First-principles data

With mBEEF, we obtain for Mg2YSi2 (space group P4/mmm, #123) a unit cell volume of 99.57 Å³ and a number of formula units Z of 1.
Calculations on Zn2SnSeS3 (space group Cm) with DFT-HSE06 yield a unit cell volume (14 atoms) of 333.3 Å³ and a volume per atom of 23.81 Å³.
With PET-OMat-S (machine-learned potential), we obtain for LaGaSe2 (space group Pmc21, #26) a unit cell volume of 202.1 Å³ and a number of formula units Z of 2.
With DFT-r2SCAN, we obtain for Sr2ScNbO6 (space group R-3) a unit cell volume (hexagonal axes, Z = 3) of 393.4 Å³.
Calculations on Zr2AgIn (space group Cmmm, #65) with PET-MAD-S 1.6 (machine-learned potential) yield a unit cell volume (8 atoms) of 166.3 Å³ and a volume per atom of 20.78 Å³.
With DFT-PBEsol, we obtain for NbRu4CuAl4 (space group Amm2) a unit cell volume of 272.3 Å³ and a number of atoms in the cell of 20.
With DFT-r2SCAN, we obtain for RbPb4CuTe5 (space group I-4, #82) a unit cell volume of 759.0 Å³ and a number of formula units Z of 2.
With MACE-MPA-0 (machine-learned potential), we obtain for rocksalt zinc oxide (space group Fm-3m, #225) a unit cell volume of 81.43 Å³ and a number of formula units Z of 4.